First-principles data

1. SrRu2Al9 (space group P6/mmm): r²SCAN small-sphere absorption in water over the 400–700 nm range 10 μm²/μm³, small-sphere absorption in water over the 700–1350 nm range 7.0 μm²/μm³
2. WMo (space group Fd-3m): r²SCAN small-sphere absorption in water over the 400–700 nm range 9.5 μm²/μm³, small-sphere absorption in water over the 700–1350 nm range 4.9 μm²/μm³